r2SCAN+rVV10 run on AuMgSb (space group I-4c2) finished: volume of the conventional unit cell (Z = 16) = 1046 Å³
PET-OMat-S (machine-learned potential) run on NaCl-type YbS finished: volume of the conventional unit cell = 157.3 Å³, number of formula units Z = 4
r²SCAN run on Ni6Zr5Mg (space group Immm) finished: unit cell volume (Z = 2) = 388.3 Å³, volume per atom = 16.18 Å³
GGA-PBEsol run on RbTlS (space group R3m) finished: unit cell volume (hexagonal axes) = 297.6 Å³, number of atoms in the cell = 9
r2SCAN+rVV10 run on HgAg2SI2 (space group Cmc21) finished: volume of the unit cell (Z = 4) = 735.4 Å³
MEAM (force field) run on CoFe7 (space group P2/m) finished: unit cell volume = 93.29 Å³, number of atoms in the cell = 8, volume per atom = 11.66 Å³
GGA-PBEsol run on Mg2CdSSe2 (space group Imm2) finished: cell volume V = 306.6 Å³, number of atoms in the cell = 12, volume per atom = 25.55 Å³
PET-OMat-S (machine-learned potential) run on Ru6BSi2 (space group P-62m) finished: unit-cell volume = 113.6 Å³, number of atoms in the cell = 9
r2SCAN+rVV10 run on Bi4PaErSr2 (space group P2/m) finished: unit cell volume = 275.8 Å³, number of formula units Z = 1
GGA-PBEsol run on PbCdF6 (space group R-3) finished: volume of the conventional unit cell (hexagonal axes, Z = 3) = 291.5 Å³
r²SCAN run on ordered Zr0.75Ti0.25As (space group P3m1) finished: volume of the conventional unit cell (8 atoms) = 157.4 Å³
r2SCAN+rVV10 run on SnBeTl2Te4 (space group I-42m) finished: volume of the conventional unit cell (16 atoms) = 491.2 Å³
r²SCAN run on Ga3In2As2Sb3 (space group R3m) finished: conventional cell volume (hexagonal axes) = 864.7 Å³, number of atoms in the cell = 30, volume per atom = 28.82 Å³
GGA-PBEsol run on CoMgNa2F6 (space group R3) finished: unit cell volume (hexagonal axes) = 353.1 Å³, number of formula units Z = 3, volume per atom = 11.77 Å³
r²SCAN run on ZrPbO3 (space group P21/c) finished: cell volume = 307.8 Å³, number of atoms in the cell = 20
optB86b-vdW run on NbSe2I2 (space group C2/m) finished: unit cell volume (Z = 4) = 598.4 Å³
WC run on AlNb2Ta (space group P4/mmm) finished: volume of the conventional unit cell = 68.53 Å³, number of atoms in the cell = 4
GGA-PBEsol run on Zn2MgO3 (space group Cm) finished: volume of the conventional unit cell (Z = 4) = 284.5 Å³, volume per atom = 11.86 Å³
GGA-PBE run on CdPtLi2 (space group F-43m) finished: unit cell volume = 259.8 Å³, number of atoms in the cell = 16, volume per atom = 16.24 Å³
SG4 run on Al2Cu2PdPtTi2 (space group P-4m2) finished: unit cell volume (8 atoms) = 112.7 Å³
r2SCAN+rVV10 run on GaInS3 (space group Ama2) finished: volume of the conventional unit cell (Z = 4) = 467.4 Å³
GGA-PBEsol run on Ca3SrBaTe5 (space group Cm) finished: unit cell volume = 683.6 Å³, number of formula units Z = 2
Stillinger-Weber (force field) run on Hg2Cd2S3Se (space group Pmm2) finished: unit cell volume = 205.5 Å³, number of atoms in the cell = 8, volume per atom = 25.69 Å³
r²SCAN run on Ga2Se3 (space group R-3c) finished: unit cell volume (hexagonal axes, Z = 6) = 646.2 Å³, volume per atom = 21.54 Å³